Simulation summary

Task: estimate the r²SCAN result for Ba10Al3Ge7 [P6_3/mcm, No. 193].
Answer: net moment 0.79 μB per formula unit

Task: estimate the HSE12s result for Ni7CuN2 [P4/mmm, No. 123] (remark: another spin order may be lower).
Answer: net moment 4.56 μB per formula unit

Q: What does r²SCAN give for LiPbF3 [Cmcm, No. 63]?
A: The net moment is 0.00 μB per formula unit.

Q: What does r²SCAN give for Cs2Cu2TiSe4 [P42/mcm]?
A: The net moment is 0.00 μB per formula unit.

Task: estimate the r²SCAN result for FeCo8Ni23 [P4/mmm].
Answer: net moment 35.54 μB per formula unit

Task: estimate the r2SCAN+rVV10 result for CaMg3Cd2Bi4 [C2/m, No. 12].
Answer: net moment 0.00 μB per formula unit

Q: What does r²SCAN give for AlNbO4 [F-43m]?
A: The net moment is 0.00 μB per formula unit.

Task: estimate the r²SCAN result for CsSb2F7 [Fmm2, No. 42].
Answer: net moment 0.00 μB per formula unit

Task: estimate the r2SCAN+rVV10 result for CsNa5Te3 [Cmcm].
Answer: net moment 0.00 μB per formula unit

Task: estimate the HSE result for Sr6SnO8 [Fm-3m].
Answer: net moment 0.00 μB per formula unit

Q: What does r²SCAN give for YHf2ZrN4 [P6_3/mmc, No. 194]?
A: The net moment is 0.00 μB per formula unit.

Task: estimate the HSEsol result for BaSrI4 [Pca21].
Answer: net moment 0.00 μB per formula unit

Q: What does r²SCAN give for WFe3B4 [Pm, No. 6]?
A: The net moment is 6.92 μB per formula unit.

Task: estimate the HSE result for K2MnO2 [Immm, No. 71].
Answer: net moment 0.00 μB per formula unit

Task: estimate the r²SCAN result for Li2PdP [P63/mmc].
Answer: net moment 0.00 μB per formula unit

Q: What does HSE give for Ba2Al2SnGeN6 [P2_1, No. 4]?
A: The net moment is 0.00 μB per formula unit.